First-principles data

At the r²SCAN with spin–orbit coupling level, Ca2Te3O8 (C2/c, No. 15) shows a spin-orbit-induced spin splitting in the valence band of 0.00 meV, a spin-splitting parameter α of the valence band of 0.00 eV Å, an energy separation of the spin-split conduction bands of 0.00 meV and a conduction-band spin-splitting constant α of 0.00 eV Å.
At the DFT (PBEsol) level, Sr3MgP (Pm-3m, No. 221) shows an average DOS within approximately ±0.4 eV of the Fermi level of 0.906 states/eV per atom.
According to G0W0+BSE, RbMgAgTe2 (I-4m2) (-1% uniaxial strain along [001]) has a refractive index at 589 nm including excitonic effects of 2.669.
At the r2SCAN meta-GGA level, Ca3Ga2N4 (C2/c, No. 15) shows an atomic volume of 13.6 Å³/atom.
At the r2SCAN meta-GGA level, Sr2Cu2Ga (C2/c) shows an unscreened free-electron (Drude) plasma energy of 2.88 eV, an unscreened plasma energy (minimum over polarisation directions) of 2.26 eV, a first (lowest) plasmon energy of 10.23 eV, a plasmonic figure of merit −ε′/ε″ at 633 nm of 0.52, a fraction of incident sunlight absorbed by an opaque specimen of 37 % and a visible light transmission (VLT) through a 10 nm film of 35 %.
At the r²SCAN+rVV10 level, AgGaGeSe4 (I-4, No. 82) shows an averaged Ag self-IFC of 54 N/m, an averaged Ga self-IFC of 149 N/m, an averaged Ge self-IFC of 211 N/m and an averaged Se self-IFC of 130 N/m.
At the r2SCAN meta-GGA level, Sc3RuGa3Sn2 (P-62m, No. 189) (remark: metallic, and in good metals electrons carry most of the heat) shows a Pugh's ratio B/G of 1.82, a vl of 4.78 km/s, a transverse sound velocity of 2.69 km/s, an average sound velocity of 3.00 km/s, a θ_Debye of 331 K and a minimum lattice thermal conductivity of 0.78 W m-1 K-1.
At the rVV10 level, ZrSn2S4Se2 (P3m1, No. 156) (+3% uniaxial strain along [11-20], other dimensions held) (remark: without LO-TO splitting) shows a highest optical phonon frequency at Γ of 311 cm⁻¹.